formula & symmetry & theory & remark & result \\
\hline
HfCrFeAl & F$\bar{4}$3m, no. 216 & DFT-LDA & - & total magnetic moment 3.00 μB/formula unit \\
Sr$_{27}$O$_{26}$Te & Fm$\bar{3}$m, no. 225 & r²SCAN & - & net moment per formula unit 0.00 μB \\
AcBiO$_{3}$ & P4/nmm, no. 129 & r²SCAN+rVV10 & - & total magnetic moment 0.00 μB per formula unit \\
BaZnO$_{2}$ & P3$_{1}$21, no. 152 & r²SCAN & - & net magnetic moment per formula unit 0.00 μB \\
orthorhombic Ni$_{4}$Nb$_{2}$O$_{9}$ & Pbcn, no. 60 & r²SCAN+U & - & magnetic moment 0.00 μB/formula unit \\
Be2(BO3)Br & R32 & GGA-PBE & - & total magnetic moment 0.00 μB per formula unit \\
La$_{2}$Mn$_{2}$O$_{3}$S$_{2}$ & I4/mmm, no. 139 & DFT-LDA & - & total magnetic moment 0.00 μB per formula unit \\
delafossite CuScO2 & R-3m & HSE & - & magnetic moment 0.00 μB/formula unit \\
Mn3CAs & P-4m2 & r²SCAN & - & net magnetic moment 0.00 μB/formula unit \\
LiBaPO$_{4}$ & P31c, no. 159 & r²SCAN & - & net moment 0.00 μB/formula unit \\
Au2BrCl & C2/m & r²SCAN+rVV10 & - & total spin moment 0.00 μB per formula unit \\
CaHgGa & P-6m2 & r²SCAN & - & total spin moment 0.00 μB/formula unit \\
MnFeNi & I4mm, no. 107 & vdW-DF-cx & - & magnetic moment per formula unit 0.00 μB \\
Co(SO$_{4}$)F & P$\bar{1}$, no. 2 & r²SCAN+U & - & total spin moment 0.00 μB per formula unit \\
Fe$_{3}$TcO$_{6}$ & R32, no. 155 & r²SCAN+U & - & magnetic moment 0.00 μB per formula unit \\
α-NiMoO$_{4}$ & C2/m, no. 12 & r²SCAN+U & the magnetic order is undecided & net magnetic moment 2.00 μB per formula unit \\
Bi$_{3}$SbSe$_{4}$S$_{4}$ & Cm, no. 8 & vdW-DF-cx & - & net moment 0.00 μB per formula unit \\
Hf$_{2}$Re$_{3}$Pt & P6$_{3}$/mmc, no. 194 & r²SCAN & - & total magnetic moment 0.00 μB per formula unit \\
LaSi & Cmcm, no. 63 & r²SCAN & the magnetic order is undecided & net moment 0.15 μB per formula unit \\
TiMnRu$_{2}$ & P4/mmm, no. 123 & GGA-PBEsol & other calculations of this phase find no net moment & total magnetic moment per formula unit 3.15 μB \\
BaCaVO$_{4}$ & I4mm, no. 107 & LDA+U & another spin order may be lower & net magnetic moment 1.00 μB/formula unit \\
Y$_{2}$ZnAs$_{2}$Se & P3m1, no. 156 & r²SCAN+rVV10 & - & net magnetic moment 0.00 μB/formula unit \\
CrCoPt$_{2}$ & P4/mmm, no. 123 & GGA-PBEsol & doubtful & net moment 1.14 μB per formula unit \\
Ta4AlC3 & P63/mmc & r²SCAN & - & net magnetic moment 0.00 μB per formula unit \\
NaLiBaZn & P4mm, no. 99 & r²SCAN & - & total magnetic moment 0.00 μB/formula unit \\
La12Cu5AlSi3Se9S19 & P1 & rev-vdW-DF2 & - & total spin moment 0.00 μB/formula unit \\
kagome Fe$_{3}$Sn$_{2}$ & R$\bar{3}$m, no. 166 & HSE & - & total spin moment per formula unit 8.4 μB \\
Heusler Co$_{2}$MnSb & Fm$\bar{3}$m, no. 225 & GGA-PBE & - & total magnetic moment per formula unit 5.98 μB \\
USb & R$\bar{3}$m, no. 166 & r²SCAN+rVV10 & - & magnetic moment per formula unit 2.9 μB \\
ScCoGe & Pnma & GGA-PBEsol & - & total spin moment 0.00 μB per formula unit \\
Y2ZnS4 & Fd-3m & HSE & - & net magnetic moment 0.00 μB per formula unit \\
Hf$_{5}$CuBi$_{3}$ & P6$_{3}$/mcm, no. 193 & r²SCAN & - & total magnetic moment 0.00 μB per formula unit \\